First-principles data

According to DFT-PBEsol, Pb3SnSe3Te (R3m) has a lowest optical phonon at the zone centre (negative if imaginary) of 36.21 cm⁻¹. According to HSE06+SOC, n-type conduction in scheelite-type BaMoO4 (I41/a, No. 88) has a Seebeck coefficient at 900 K (doping 1e+18 per cm³) of -835 μV/K, a Seebeck coefficient at 900 K (doping 1e+19 per cm³) of -637 μV/K, a Seebeck coefficient at 900 K (doping 1e+20 per cm³) of -439 μV/K and a Seebeck coefficient at 900 K (doping 1e+21 per cm³) of -242 μV/K. At the DFT-r2SCAN level, Cu7La2Rh3 (P2/m, No. 10) shows an interband ε2 (0.5 eV) of 46, an interband ε2 (0.75 eV) of 39, an interband ε2 (1 eV) of 38, an interband ε2 (1.25 eV) of 36, an interband ε2 (1.5 eV) of 35 and an interband ε2 (2 eV) of 24. At the DFT-r2SCAN level, AlGe3Y4 (Pmm2, No. 25) shows a unscreened plasma energy of free electrons of 3.34 eV, a least unscreened plasma energy over polarisations of 1.75 eV, a lowest plasmon of 14.61 eV, a sunlight absorbed by an opaque piece of 53 %, a daylight through a 10 nm film of 31 % and a width of hyperbolic range of 0.00 eV. At the the study of a defect (r²SCAN, along one configuration coordinate) level, a substitutional Zn impurity at the Y site in tetragonal FOY shows a width of the defect's emission band at half its height, at 300 K of 0.73 eV and a defect's Huang-Rhys factor of 16.5. According to r²SCAN+rVV10, CsZn2Br5 (P21/m) has an energy above hull of 49 meV/atom, a cohesive energy of 2.70 eV/atom and a density of 4.31 g/cm³. According to r²SCAN+rVV10, In (101) bonded to Zr-terminated Zr2SnC (0001) has a work of separation of 3.03 J/m², a work of adhesion (at most twice the metal's surface energy) of 1.03 J/m², a contact angle of 0 degrees and a spacing of 2.43 Å. At the BEEF-vdW level, BC5Ga6Nb12 (P-31m, No. 162) (remark: doubtful) shows an energy of mixing from Nb2GaC and Nb2GaB in the P63/mmc structure of -6.881 meV/atom. At the r²SCAN+rVV10 level, BiCLa4Sb (Cmcm, No. 63) shows a shear modulus of 22.9 GPa, a Young's modulus of 60.6 GPa, a Poisson ratio of 0.32, a density of 6.90 g/cm³, a hydrostatic bulk modulus of 56.6 GPa and a universal anisotropy index of 0.99. At the DFT-r2SCAN level, CoGa35N36 (P3m1, No. 156) shows a volume of 11.4 Å³/atom. According to DFT-r2SCAN, BaGaAlO4 (C2) has a hole mass (at 17° from a) of 1.9 m_e, a hole mass (at 17° from the normal to the ab plane) of 3.9 m_e and a hole mass (along b) of 12 m_e. At the vdW-DF-cx level, ilmenite-type LiNbO3 shows a hole mass (harmonic mean over directions) of 1.769 m_e.